First-principles data

Zr3Fe2Si3 [Cmcm] was studied in r2SCAN, where its volume scaling exponent of the magnetic moment equals 1.70 and its bulk modulus of elasticity equals 146 GPa. Within r2SCAN, the ZrO₂–crystalline Pd interface, with 2 interfacial O atoms per nm² (remark: a learned potential made the glass) is found to have an electrode work function (WF) after interface cleavage of 5.946 eV and an unrelaxed W_sep of 1.958 J/m2. Within r2SCAN, Sr₄AgSn [C2/c, #15] is found to have an energy above the ground-state hull of 85 meV per atom, a cohesive energy per atom of 2.61 eV per atom, a ρ_calc of 3.94 g cm⁻³ and a SOC-corrected formation energy of -0.390 eV per atom. Vanadium diffusing interstitially in bulk 2H-tungsten diselenide (2+ charge state, unpaired electrons: 3) was studied in HSE06 (remark: r2SCAN's barrier changed by -0.15 eV from the smaller supercell to the larger, so it may not be converged in the cell's size; In r2SCAN, at the lowest form or the saddle, the supercell's whole layers have slid past each other by 0.3 Å, which one atom in a real crystal can't cause, so the real barrier may differ), where its ΔEm for migration in the (0 0 1) plane equals 1.31 eV. Within optB88-vdW, Pb₃Zn₃Te₄Se₂ [P1, #1] is found to have a volume per atom of 32.9 A^3/atom. Within r2SCAN+rVV10, Sn₂Ge₄Te₇ [R3̄m, #166] is found to have a Re εr at 633 nm wavelength of 19 and an imaginary part of the dielectric function at 633 nm of 50. Within r2SCAN, ordered Sr₂CuW₀.₅Mo₀.₅O₆ [P4/m, #83] (at 300 K) is found to have a κL,a of 2.5 W/m-K, a κph ∥ b of 2.5 W/m-K and a phonon thermal conductivity parallel to c of 1.9 W/m-K. the cubic CuI (100)/CuCrO₂ (11̄02) heterojunction was studied in r2SCAN+rVV10 with HSE06 band edges, where its valence band step from the substrate to the film equals 1.16 eV and its conduction band step from the substrate to the film equals 0.455 eV. Within PBEsol, Ti₅TaSb₂ [P4̄m2, #115] (-2% uniaxial strain along [001]) (remark: doubtful: the average over energy may be far from the value at the Fermi level itself, and can even change the other way) is found to have a near-Fermi-level density of states (DOS, window half-width ≈ 0.2 eV) of 1.540 states/eV per atom. Within r2SCAN, Ti₂PdAu [P4/mmm, #123] is found to have an electronic DOS at the Fermi energy of 0.81 per eV per atom. Pd3Pt4Ag2 [P3m1] was studied in r2SCAN, where its total magnetic moment per atom equals 0.00 Bohr magnetons per atom. Within the RPA on two polymorphs (on r2SCAN's orbitals), α-aluminium oxyhydroxide is found to have a random-phase approximation (RPA) energy referenced to the alternative crystal structure of -6 meV per atom. Within HSE06, a missing Bi atom in Bi₃In₄S₁₀ [P1̄, #2] (site 2i at 0.08 0.25 0.12) (remark: further charges may be stable) is found to have a (+1/+3) level relative to the valence band maximum of 0.35 eV, a (+1/+3) level's depth below the conduction band minimum of 1.23 eV, a (−1/+1) level relative to the valence band maximum of 0.65 eV and a (−1/+1) level's depth below the conduction band minimum of 0.93 eV. CdZn4Se5 [R3m] was studied in HSE06 + spin-orbit coupling, where its a-axis Seebeck coefficient αa (undoped, T = 900 K) equals -670 uV/K and its intrinsic Scc(900 K) equals -1064 uV/K. Within DSH, Rb4HfS4 [I-42m] (at 4 GPa) is found to have a computed Eg^dir of 5.364 eV. Within r2SCAN, Ti₃Nb₃Au₂ [R32, #155] is found to have a bulk modulus B of 175 GPa. Within r2SCAN and HSE06, PdP3O9 [P-1] is found to have an εs of 5.3. Within r2SCAN+rVV10, RuAl (110) on CoSi₂ (111) (remark: this method failed its lab check) is found to have a work of separation of 3.82 J/m2, a work of adhesion (capped at twice the metal surface energy) of 3.82 J/m2 and a contact angle θ of 66 deg. GeVO₂ (0001) [R3̄m, #166] (terminated by O over V) was studied in r2SCAN, where its workfunction equals 5.99 eV. Ti migration by the interstitial mechanism in Ge (diamond-cubic, charge +1, unpaired electrons: 3) was studied in RPA+ on r2SCAN's orbitals, where its migration barrier in all three dimensions equals 1.26 eV. ZnSiN2 [I-42d] was studied in HSE06, where its electron effective mass equals 0.36 mₑ. PtGe deposited on CdS (0001) was studied in r2SCAN with HSE06 band edges (remark: this method failed a lab check: a barrier's change between two contacts on one III–V crystal; this method failed a lab check: a barrier's change between two nitrides or other such compounds on Si or Ge), where its Ec − EF at the interface equals 0.864 eV and its EF − Ev at the interface equals 1.30 eV. Within r2SCAN, MgPd₃Ga₂ [P3̄m1, #164] (remark: metallic, and in good metals electrons carry most of the heat) is found to have a K/μ of 3.89, a longitudinal wave speed cL of 4.54 km/s, a transverse acoustic velocity of 1.99 km/s, a mean acoustic wave velocity of 2.24 km/s, a θD of 272 K and a κ_min of 0.79 W/m-K. A H interstitial defect in Nb₂PS₁₀ [P2₁2₁2, #18] was studied in r2SCAN+rVV10 with HSE06 band edges (remark: further charges may be stable), where its (−1/+1) level relative to the valence band maximum equals 0.37 eV and its (−1/+1) level's depth below the conduction band minimum equals 1.99 eV.